Simulation summary

r2SCAN meta-GGA predicts that the (110) surface of NiAsSe in P213 (ending in Ni2AsSe over 2 As) has a workfunction of 4.84 eV.
r2SCAN meta-GGA predicts that amorphous iron-niobium-boron (69 at.% Fe, 18 at.% Nb and 13 at.% B) (remark: a learned potential made the glass) has a harmonic c_V at 500 K of 0.423 J/(g K) and a harmonic c_V at 600 K of 0.429 J/(g K).